Simulation summary

Task: estimate the DFT-LDA result for intermetallic MnAl [Pm$\bar{3}$m] (two-up, two-down spin sequence).
Answer: density of states within about 0.4 eV of the Fermi level 1.150 states/eV per atom, largest spin moment on one atom 1.505 μB and energy relative to the parallel start 75.41 meV per Mn atom
When MnAl (τ, P4/mmm) is measured, the ordered moment is 1.94 μB (for Mn).

Q: What does DFT (r2SCAN) give for Al on Hf's site next to Y on Hf's site in HfO2 [Pca21]?
A: The transition level above valence band (0/-2) is 0.60 eV.